Computed values

r2SCAN+SOC predicts that free holes in ordered Ga0.5Al0.5F3 (R-3) (remark: The holes are so heavy that they may hop rather than move in bands, which the calculation assumes) has a Seebeck coefficient (1e+18 cm⁻³ doping, 300 K) of 834 μV/K, a Seebeck coefficient (1e+19 cm⁻³ doping, 300 K) of 636 μV/K, a Seebeck coefficient (1e+20 cm⁻³ doping, 300 K) of 438 μV/K and a Seebeck coefficient (1e+21 cm⁻³ doping, 300 K) of 245 μV/K.
r2SCAN+SOC gives electrons in the conduction band of Nb2Sn2O7 (C2/m) a Seebeck coefficient (1e+18 cm⁻³ doping, 300 K) of -622 μV/K, a Seebeck coefficient (1e+19 cm⁻³ doping, 300 K) of -425 μV/K, a Seebeck coefficient (1e+20 cm⁻³ doping, 300 K) of -239 μV/K and a Seebeck coefficient (1e+21 cm⁻³ doping, 300 K) of -104 μV/K.
HSE06+SOC gives electrons in the conduction band of Dion–Jacobson layered perovskite Ta3Ca2RbO10 a Seebeck coefficient (1e+18 cm⁻³ doping, 300 K) of -431 μV/K, a Seebeck coefficient (1e+19 cm⁻³ doping, 300 K) of -232 μV/K and a Seebeck coefficient (1e+20 cm⁻³ doping, 300 K) of -57 μV/K.
r2SCAN+SOC gives free holes in VBaO3Cl (Pnma) a Seebeck coefficient (1e+18 cm⁻³ doping, 300 K) of 715 μV/K, a Seebeck coefficient (1e+19 cm⁻³ doping, 300 K) of 517 μV/K, a Seebeck coefficient (1e+20 cm⁻³ doping, 300 K) of 318 μV/K and a Seebeck coefficient (1e+21 cm⁻³ doping, 300 K) of 117 μV/K.
r2SCAN+SOC gives electrons in the conduction band of MgB2C2 (Cmce) (remark: The undoped crystal's own electrons and holes change the coefficient by 10 μV/K or more up to 10¹⁸ per cm³ at 900 K, and the second set's often at heavier doping and lower temperature too. Those values hang on the gap, and on giving electrons and holes the same relaxation time. r2SCAN usually makes a gap too narrow. HSE06 gives these bands a gap of 1.85 eV) a Seebeck coefficient (1e+18 cm⁻³ doping, 300 K) of -542 μV/K, a Seebeck coefficient (1e+19 cm⁻³ doping, 300 K) of -345 μV/K, a Seebeck coefficient (1e+20 cm⁻³ doping, 300 K) of -165 μV/K and a Seebeck coefficient (1e+21 cm⁻³ doping, 300 K) of -77 μV/K.
r2SCAN+SOC predicts that free holes in ScO2 (C2/m) has a Seebeck coefficient (1e+18 cm⁻³ doping, 300 K) of 721 μV/K, a Seebeck coefficient (1e+19 cm⁻³ doping, 300 K) of 522 μV/K, a Seebeck coefficient (1e+20 cm⁻³ doping, 300 K) of 326 μV/K and a Seebeck coefficient (1e+21 cm⁻³ doping, 300 K) of 143 μV/K.
HSE06+SOC gives electrons in tetragonal K2SnCl6 (P4/mnc) a Seebeck coefficient (1e+18 cm⁻³ doping, 300 K) of -421 μV/K, a Seebeck coefficient (1e+19 cm⁻³ doping, 300 K) of -229 μV/K and a Seebeck coefficient (1e+20 cm⁻³ doping, 300 K) of -78 μV/K.
HSE06+SOC predicts that free holes in SbTeI (C2/m) has a Seebeck coefficient (1e+18 cm⁻³ doping, 300 K) of 529 μV/K, a Seebeck coefficient (1e+19 cm⁻³ doping, 300 K) of 333 μV/K, a Seebeck coefficient (1e+20 cm⁻³ doping, 300 K) of 155 μV/K and a Seebeck coefficient (1e+21 cm⁻³ doping, 300 K) of 53 μV/K.
HSE06+SOC predicts that electrons in the conduction band of SnSrS3 (Pnma) has a Seebeck coefficient (1e+18 cm⁻³ doping, 300 K) of -516 μV/K, a Seebeck coefficient (1e+19 cm⁻³ doping, 300 K) of -320 μV/K, a Seebeck coefficient (1e+20 cm⁻³ doping, 300 K) of -144 μV/K and a Seebeck coefficient (1e+21 cm⁻³ doping, 300 K) of -34 μV/K.
HSE06+SOC predicts that free holes in ScAgS2 (P-3m1) has a Seebeck coefficient (1e+18 cm⁻³ doping, 300 K) of 470 μV/K, a Seebeck coefficient (1e+19 cm⁻³ doping, 300 K) of 283 μV/K, a Seebeck coefficient (1e+20 cm⁻³ doping, 300 K) of 152 μV/K and a Seebeck coefficient (1e+21 cm⁻³ doping, 300 K) of 88 μV/K.
HSE06+SOC gives free holes in SrAl2P4O14 (P-1) (remark: The holes are so heavy that they may hop rather than move in bands, which the calculation assumes) a Seebeck coefficient (1e+18 cm⁻³ doping, 300 K) of 734 μV/K, a Seebeck coefficient (1e+19 cm⁻³ doping, 300 K) of 535 μV/K, a Seebeck coefficient (1e+20 cm⁻³ doping, 300 K) of 337 μV/K and a Seebeck coefficient (1e+21 cm⁻³ doping, 300 K) of 145 μV/K.
r2SCAN+SOC gives free holes in HgCu2SiTe3Se (Cm) (remark: The undoped crystal's own electrons and holes change the coefficient by 10 μV/K or more up to 10¹⁸ per cm³ at 300 K, up to 10¹⁹ at 600 K and up to 10²⁰ at 900 K, and the second set's often at heavier doping and lower temperature too. Those values, of which some even have their sign reversed, hang on the gap, and on giving electrons and holes the same relaxation time. r2SCAN usually makes a gap too narrow. HSE06 gives these bands a gap of 0.59 eV) a Seebeck coefficient (1e+18 cm⁻³ doping, 300 K) of 82 μV/K, a Seebeck coefficient (1e+19 cm⁻³ doping, 300 K) of 185 μV/K, a Seebeck coefficient (1e+20 cm⁻³ doping, 300 K) of 90 μV/K and a Seebeck coefficient (1e+21 cm⁻³ doping, 300 K) of 43 μV/K.
HSE06+SOC predicts that electrons in the conduction band of famatinite Cu3SbS4 has a Seebeck coefficient (1e+18 cm⁻³ doping, 300 K) of -420 μV/K, a Seebeck coefficient (1e+19 cm⁻³ doping, 300 K) of -236 μV/K, a Seebeck coefficient (1e+20 cm⁻³ doping, 300 K) of -94 μV/K and a Seebeck coefficient (1e+21 cm⁻³ doping, 300 K) of -27 μV/K.
HSE06+SOC predicts that electrons in smithsonite (ZnCO3) (R-3c) has a Seebeck coefficient (1e+18 cm⁻³ doping, 300 K) of -509 μV/K, a Seebeck coefficient (1e+19 cm⁻³ doping, 300 K) of -313 μV/K, a Seebeck coefficient (1e+20 cm⁻³ doping, 300 K) of -134 μV/K and a Seebeck coefficient (1e+21 cm⁻³ doping, 300 K) of -37 μV/K.
r2SCAN+SOC gives electrons in the conduction band of CaTeO4 (Pbcn) a Seebeck coefficient (1e+18 cm⁻³ doping, 300 K) of -420 μV/K, a Seebeck coefficient (1e+19 cm⁻³ doping, 300 K) of -229 μV/K and a Seebeck coefficient (1e+20 cm⁻³ doping, 300 K) of -79 μV/K.
HSE06+SOC predicts that electrons in the conduction band of Cu3CsO2 (P-3m1) has a Seebeck coefficient (1e+18 cm⁻³ doping, 300 K) of -537 μV/K, a Seebeck coefficient (1e+19 cm⁻³ doping, 300 K) of -341 μV/K, a Seebeck coefficient (1e+20 cm⁻³ doping, 300 K) of -167 μV/K and a Seebeck coefficient (1e+21 cm⁻³ doping, 300 K) of -62 μV/K.
HSE06+SOC predicts that electrons in the conduction band of vacancy-ordered double perovskite PtCs2Cl6 has a Seebeck coefficient (1e+18 cm⁻³ doping, 300 K) of -561 μV/K, a Seebeck coefficient (1e+19 cm⁻³ doping, 300 K) of -364 μV/K, a Seebeck coefficient (1e+20 cm⁻³ doping, 300 K) of -178 μV/K and a Seebeck coefficient (1e+21 cm⁻³ doping, 300 K) of -51 μV/K.
r2SCAN+SOC predicts that electrons in the conduction band of YbClF (P4/nmm) (remark: The undoped crystal's own electrons and holes change the coefficient by 10 μV/K or more up to 10¹⁹ per cm³ at 600 K and up to 10²⁰ at 900 K, and the second set's often at heavier doping and lower temperature too. Those values hang on the gap, and on giving electrons and holes the same relaxation time. r2SCAN usually makes a gap too narrow. HSE06 gives these bands a gap of 2.61 eV) has a Seebeck coefficient (1e+18 cm⁻³ doping, 300 K) of -459 μV/K, a Seebeck coefficient (1e+19 cm⁻³ doping, 300 K) of -264 μV/K, a Seebeck coefficient (1e+20 cm⁻³ doping, 300 K) of -98 μV/K and a Seebeck coefficient (1e+21 cm⁻³ doping, 300 K) of -28 μV/K.
r2SCAN+SOC predicts that free holes in AgLaBaO3 (P21/m) has a Seebeck coefficient (1e+18 cm⁻³ doping, 300 K) of 753 μV/K, a Seebeck coefficient (1e+19 cm⁻³ doping, 300 K) of 555 μV/K, a Seebeck coefficient (1e+20 cm⁻³ doping, 300 K) of 357 μV/K and a Seebeck coefficient (1e+21 cm⁻³ doping, 300 K) of 165 μV/K.
r2SCAN+SOC predicts that holes in Ba2ZnSc(BO3)3 (P-1) (remark: The holes are so heavy that they may hop rather than move in bands, which the calculation assumes) has a Seebeck coefficient (1e+18 cm⁻³ doping, 300 K) of 746 μV/K, a Seebeck coefficient (1e+19 cm⁻³ doping, 300 K) of 547 μV/K, a Seebeck coefficient (1e+20 cm⁻³ doping, 300 K) of 348 μV/K and a Seebeck coefficient (1e+21 cm⁻³ doping, 300 K) of 147 μV/K.
r2SCAN+SOC gives free holes in ordered Hf0.875Zr0.125O2 (P-1) a Seebeck coefficient (1e+18 cm⁻³ doping, 300 K) of 678 μV/K, a Seebeck coefficient (1e+19 cm⁻³ doping, 300 K) of 480 μV/K, a Seebeck coefficient (1e+20 cm⁻³ doping, 300 K) of 285 μV/K and a Seebeck coefficient (1e+21 cm⁻³ doping, 300 K) of 98 μV/K.
HSE06+SOC gives free holes in Mg2CaF6 (C2/m) (remark: The holes are so heavy that they may hop rather than move in bands, which the calculation assumes) a Seebeck coefficient (1e+18 cm⁻³ doping, 300 K) of 845 μV/K, a Seebeck coefficient (1e+19 cm⁻³ doping, 300 K) of 647 μV/K, a Seebeck coefficient (1e+20 cm⁻³ doping, 300 K) of 448 μV/K and a Seebeck coefficient (1e+21 cm⁻³ doping, 300 K) of 250 μV/K.
HSE06+SOC predicts that electrons in the conduction band of Rb2N3I (P4/mbm) has a Seebeck coefficient (1e+18 cm⁻³ doping, 300 K) of -494 μV/K, a Seebeck coefficient (1e+19 cm⁻³ doping, 300 K) of -298 μV/K, a Seebeck coefficient (1e+20 cm⁻³ doping, 300 K) of -124 μV/K and a Seebeck coefficient (1e+21 cm⁻³ doping, 300 K) of -27 μV/K.
r2SCAN+SOC gives free holes in Mo2CaO7 (P21) (remark: The holes are so heavy that they may hop rather than move in bands, which the calculation assumes) a Seebeck coefficient (1e+18 cm⁻³ doping, 300 K) of 819 μV/K, a Seebeck coefficient (1e+19 cm⁻³ doping, 300 K) of 621 μV/K, a Seebeck coefficient (1e+20 cm⁻³ doping, 300 K) of 422 μV/K and a Seebeck coefficient (1e+21 cm⁻³ doping, 300 K) of 221 μV/K.
HSE06+SOC gives electrons in the conduction band of SnK2O2 (P212121) a Seebeck coefficient (1e+18 cm⁻³ doping, 300 K) of -581 μV/K, a Seebeck coefficient (1e+19 cm⁻³ doping, 300 K) of -385 μV/K, a Seebeck coefficient (1e+20 cm⁻³ doping, 300 K) of -209 μV/K and a Seebeck coefficient (1e+21 cm⁻³ doping, 300 K) of -90 μV/K.
r2SCAN+SOC predicts that electrons in Mg3In2Se6 (R3) has a Seebeck coefficient (1e+18 cm⁻³ doping, 300 K) of -293 μV/K, a Seebeck coefficient (1e+19 cm⁻³ doping, 300 K) of -121 μV/K and a Seebeck coefficient (1e+20 cm⁻³ doping, 300 K) of -33 μV/K.
r2SCAN+SOC gives electrons in the conduction band of ordered Sr0.5Ca0.5O (P4/mmm) a Seebeck coefficient (1e+18 cm⁻³ doping, 300 K) of -527 μV/K, a Seebeck coefficient (1e+19 cm⁻³ doping, 300 K) of -330 μV/K, a Seebeck coefficient (1e+20 cm⁻³ doping, 300 K) of -149 μV/K and a Seebeck coefficient (1e+21 cm⁻³ doping, 300 K) of -39 μV/K.
r2SCAN+SOC gives electrons in the conduction band of SnSrBa2S4 (Imma) a Seebeck coefficient (1e+18 cm⁻³ doping, 300 K) of -407 μV/K, a Seebeck coefficient (1e+19 cm⁻³ doping, 300 K) of -218 μV/K, a Seebeck coefficient (1e+20 cm⁻³ doping, 300 K) of -95 μV/K and a Seebeck coefficient (1e+21 cm⁻³ doping, 300 K) of -43 μV/K.
HSE06+SOC gives electrons in Li2BaMg2Ge2 (R-3m) a Seebeck coefficient (1e+18 cm⁻³ doping, 300 K) of -57 μV/K, a Seebeck coefficient (1e+19 cm⁻³ doping, 300 K) of -69 μV/K, a Seebeck coefficient (1e+20 cm⁻³ doping, 300 K) of -93 μV/K and a Seebeck coefficient (1e+21 cm⁻³ doping, 300 K) of -27 μV/K.
r2SCAN+SOC gives electrons in the conduction band of K2SiP2 (Ibam) a Seebeck coefficient (1e+18 cm⁻³ doping, 300 K) of -530 μV/K, a Seebeck coefficient (1e+19 cm⁻³ doping, 300 K) of -333 μV/K, a Seebeck coefficient (1e+20 cm⁻³ doping, 300 K) of -152 μV/K and a Seebeck coefficient (1e+21 cm⁻³ doping, 300 K) of -49 μV/K.
r2SCAN+SOC gives electrons in the conduction band of AgYBaSe2S (Cmcm) a Seebeck coefficient (1e+18 cm⁻³ doping, 300 K) of -441 μV/K, a Seebeck coefficient (1e+19 cm⁻³ doping, 300 K) of -248 μV/K, a Seebeck coefficient (1e+20 cm⁻³ doping, 300 K) of -91 μV/K and a Seebeck coefficient (1e+21 cm⁻³ doping, 300 K) of -25 μV/K.
r2SCAN+SOC gives free holes in BiCa4SbO (I4mm) (remark: The undoped crystal's own electrons and holes change the coefficient by 10 μV/K or more up to 10¹⁸ per cm³ at 900 K, and the second set's often at heavier doping and lower temperature too. Those values hang on the gap, and on giving electrons and holes the same relaxation time. r2SCAN usually makes a gap too narrow. HSE06 gives these bands a gap of 1.09 eV) a Seebeck coefficient (1e+18 cm⁻³ doping, 300 K) of 364 μV/K, a Seebeck coefficient (1e+19 cm⁻³ doping, 300 K) of 189 μV/K, a Seebeck coefficient (1e+20 cm⁻³ doping, 300 K) of 78 μV/K and a Seebeck coefficient (1e+21 cm⁻³ doping, 300 K) of 19 μV/K.